DFT results

Formula; Symmetry; Theory; Remark; Result
CrAs₂O₇; P2₁; r²SCAN; -; cell volume V (Z = 2) 270.4 Å³
Sr₄MoWCr₂O₁₂; I4/mmm; PET-OMat-S (machine-learned potential); not the ground state; "cell volume V 513.9 Å³; number of formula units Z 2"
Nb₁₈N₁₉; P-4m2; r²SCAN; -; "cell volume V 398.5 Å³; number of formula units Z 1"
Pb₄Cd₃S₃Se₄; Cm; SevenNet-l3i5 (machine-learned potential); -; cell volume V (Z = 2) 738.3 Å³
HfC; P6₃mc; PBEsol; -; "cell volume V 248.1 Å³; number of atoms in the cell 16"
Ca₅YAg₃; Amm2; PET-OMat-S (machine-learned potential); -; cell volume V (18 atoms) 544.0 Å³
Ti3RhCo2; P4/mmm; HSE06; doubtful; "cell volume V 84.05 Å³; number of atoms in the cell 6"
MgNi6Sn6; P6/mmm; r²SCAN; -; cell volume V (Z = 1) 210.7 Å³
CaLaAuCu; F-43m; SCAN; -; "cell volume V 382.6 Å³; number of atoms in the cell 16"
wurtzite BeS; P6₃mc; r2SCAN+D3(BJ); -; "cell volume V 57.05 Å³; number of atoms in the cell 4"
Mg₂SnP₂; P-4m2; r²SCAN; -; "cell volume V (Z = 1) 105.3 Å³; volume per atom 21.07 Å³"
ErRuIr; Imma; r²SCAN; -; cell volume V (12 atoms) 208.7 Å³